DFT results

We ran r²SCAN+U on the (001) surface of Cs2CrH4F10 (space group P21/c) (ending in half a plane of F over H, half a plane of F and Cs) and found that its outer atoms move out from slab middle (F) is 0.13 Å.

We ran DFT-r2SCAN on the (01-12) Bi6O8S surface (space group R-3) (top layer BiO, then O) and found that its outer atoms move out from slab middle (O) is -0.29 Å and its outer atoms move out from slab middle (Bi) is -0.34 Å.

We ran r²SCAN+rVV10 on the (111) Y2GaTe surface (space group Cmcm) (top layer YGa, then Y) and found that its outer atoms move out from slab middle (Y) is -0.19 Å and its outer atoms move out from slab middle (Ga) is -0.16 Å.

When the (110) surface of Na2Si2O5 (space group P21/c) (ending in O over Na2O3) is calculated with DFT-r2SCAN, the outer atoms move out from slab middle (O) is -0.04 Å.

When the (001) SrSi(AsO4)2 surface (space group C2/m) (top layer half a layer of Sr, then O) is calculated with DFT-r2SCAN, the outer atoms move out from slab middle (Sr) is -0.39 Å.

We ran DFT-r2SCAN on the (102) Y2RuZn surface (space group P4/mmm) (top layer Y, then RuZn) and found that its outer atoms move out from slab middle (Y) is 0.21 Å.

We ran DFT-r2SCAN on the (02-21) BaGe7P12 surface (space group R-3) (top layer half a layer of Ge, then P) and found that its outer atoms move out from slab middle (Ge) is -0.65 Å.

We ran DFT-r2SCAN on the (010) Cs2In2(Te4O10)(TeO3)2 surface (space group P-1) (top layer Te, then O) and found that its outer atoms move out from slab middle (Te) is -0.06 Å.

When the (11-2) Y6Si2TeSe3 surface (space group C2/m) (top layer Y6Si2TeSe3, then Y6Si2TeSe3) is calculated with r²SCAN+rVV10, the outer atoms move out from slab middle (Se) is 0.06 Å, the outer atoms move out from slab middle (Si) is 0.08 Å and the outer atoms move out from slab middle (Te) is 0.33 Å.

We ran DFT-r2SCAN on the (102) LaPdGa6 surface (space group P4/mmm) (top layer Ga, then Ga and Ga) and found that its outer atoms move out from slab middle (Ga) is -0.43 Å.

When the (11-2) Y5Nb2O12 surface (space group C2/m) (top layer O, then NbO4, O and 2 Y) is calculated with DFT-r2SCAN, the outer atoms move out from slab middle (O) is -0.13 Å.

When the (001) SrRhIrGa2 surface (space group I-4m2) (top layer half a layer of Sr, then Ga) is calculated with DFT-r2SCAN, the outer atoms move out from slab middle (Sr) is -0.25 Å.

We ran DFT-r2SCAN on the (010) surface of Pr(SO4)Cl (space group P21/c) (ending in O (out of SO2) over Cl, SO (out of SO2), O, O, Pr, Pr, O, O and SO2) and found that its outer atoms move out from slab middle (O) is -0.01 Å.

When the (001) C18H30CdN4O6S2 surface (space group P-1) (top layer H, then 2 H, OH, H and C2H2) is calculated with r²SCAN+rVV10, the outer atoms move out from slab middle (H) is 0.01 Å.

We ran DFT-r2SCAN on the (001) Ti5Si4 surface (space group Pnma) (top layer half a layer of Ti, then 2 Si, Si, Si, 4 Ti, 4 Ti, Si, Si, 2 Si, 2 Ti and 2 Si) and found that its outer atoms move out from slab middle (Ti) is -0.04 Å.

We ran r²SCAN+rVV10 on the (101) Cs2ReO3Cl3 surface (space group Pnma) (top layer 2 Cl, then CsCl) and found that its outer atoms move out from slab middle (Cl) is -0.06 Å.

When the (210) surface of galena (PbS) (space group Fm-3m) (ending in PbS over PbS) is calculated with r²SCAN+rVV10, the outer atoms move out from slab middle (Pb) is -0.20 Å and the outer atoms move out from slab middle (S) is -0.18 Å.

When the (110) Ni2FeO4 surface (space group Fd-3m) (top layer half a layer of O, then half a layer of Ni, half a layer of O and NiFeO2) is calculated with DFT-r2SCAN, the outer atoms move out from slab middle (O) is -0.20 Å.